Computed values

r2SCAN run on La5Al2 (space group Ibam) finished: net moment = 0.00 μB/formula unit
r2SCAN+rVV10 run on Fe2HfCl10 (space group No. 12) finished: net moment = 0.00 μB/formula unit
r2SCAN run on Er2NiSn6 (space group No. 65) (remark: 4f moments left out) finished: net moment = 0.00 μB/formula unit
PBEsol+SOC run on Fe4IrAl5 (space group No. 123) (remark: another spin order may be lower) finished: net moment = 2.54 μB/formula unit